First-principles data

r2SCAN+SOC run on YCoNiGe2 (space group I-4m2) finished: magnetic polarization J (spin only) = 0.21 T
r2SCAN+SOC run on C18H34MnN4O14 (space group P-1) finished: magnetic polarization J (spin only) = 0.09 T
r2SCAN+SOC run on NbCrSi (space group P-62m) finished: magnetic polarization J (spin only) = 0.58 T
r2SCAN+SOC run on V2CrNiIr2Al2 (space group P-4m2) finished: magnetic polarization J (spin only) = 0.11 T
r2SCAN+SOC run on CoRh4Pt (space group P4/mmm) finished: magnetic polarization J (spin only) = 0.51 T
r2SCAN+SOC run on Ni8Ru (space group I4/mmm) finished: magnetic polarization J (spin only) = 0.92 T
r2SCAN+SOC run on YCo4Ge2 (space group P42/mnm) finished: magnetic polarization J (spin only) = 0.72 T
r2SCAN+SOC run on Y4CoAg3 (space group P4/mmm) finished: magnetic polarization J (spin only) = 0.06 T
r2SCAN+SOC run on Hf5Co4Ru (space group P4/mmm) finished: magnetic polarization J (spin only) = 0.29 T
r2SCAN+SOC run on Y2Co7B3 (space group P6/mmm) finished: magnetic polarization J (spin only) = 0.48 T [observed: saturation moment per atom = 0.11 μB]
r2SCAN+SOC run on Ni3Zn (space group I4/mmm) finished: magnetic polarization J (spin only) = 0.41 T
r2SCAN+SOC run on Sc2FeRu3 (space group R-3m) finished: magnetic polarization J (spin only) = 0.27 T
r2SCAN+SOC run on ScVPd14 (space group P4/mmm) finished: magnetic polarization J (spin only) = 0.05 T
r2SCAN+SOC run on MgHf5Co6 (space group Immm) finished: magnetic polarization J (spin only) = 0.26 T
r2SCAN+SOC run on Co2Ni (space group C2/m) finished: magnetic polarization J (spin only) = 1.59 T
r2SCAN+SOC run on MgTi2CrIr2Al2 (space group P-4m2) finished: magnetic polarization J (spin only) = 0.10 T